GGA-PBEsol gives In3P2Sb (I4/mmm) (at 1 GPa) a calculated band gap of 0.00 eV.
r²SCAN gives LaNiSi (lanthanum nickel silicide) (P6_3/mmc) a permittivity at 633 nm (ε1) of -0.05 and a permittivity at 633 nm (ε2) of 12.
r²SCAN predicts that the La-Cu-Ga compound La3CuGa10 (Pmmm) has a nearest neighbours (Ga–Ga) of 2.45 Å, a nearest neighbours (Cu–Ga) of 2.52 Å and a nearest neighbours (La–Ga) of 3.26 Å.
r2SCAN+rVV10 predicts that Pt(100) on top of TiRe(100) has a work of separation of 5.92 J/m², a shortest distance across of 2.50 Å and a contact potential of 2.36 eV.